DFT results

- In2PAs (space group R-3m): PBEsol unit cell volume (hexagonal axes) 257.6 Å³, number of atoms in the cell 12, volume per atom 21.47 Å³
- delta-WC: r2SCAN unit cell volume (2 atoms) 20.82 Å³
- La2PdSn4 (space group Amm2): r2SCAN unit cell volume 384.4 Å³, number of formula units Z 2, volume per atom 27.46 Å³
- TaNb2Ge2 (space group P4/mbm): PBEsol unit cell volume 163.1 Å³, number of formula units Z 2, volume per atom 16.31 Å³